Cs<sub>3</sub>Sc<sub>3</sub>Zr<sub>2</sub>S<sub>10</sub> in Cm by r2SCAN+rVV10 → magnetic moment per formula unit 0.00 μB
Au<sub>2</sub>(SeO<sub>3</sub>)<sub>2</sub>(SeO<sub>4</sub>) in Cmc2<sub>1</sub> by r2SCAN+rVV10 → magnetic moment per formula unit 0.00 μB
Y<sub>2</sub>Ge<sub>3</sub>N<sub>4</sub> in P-42<sub>1</sub>m by r2SCAN → magnetic moment per formula unit 0.00 μB
Rb<sub>2</sub>PdCr<sub>2</sub>Te<sub>2</sub>Se<sub>2</sub> in Fmm2 by r2SCAN+rVV10 → magnetic moment per formula unit 0.00 μB